Calculated properties

At the GGA-PBEsol level, the (110) surface of Hf4Pd (I4/mmm) (4.5 Å film) shows a work function Φ of 4.00 eV. At the r²SCAN level, Fe₂AlGe(001) surface (P4/mmm, #123) (terminated by 2 Fe, with AlGe beneath) shows a work function Φ of 4.05 eV.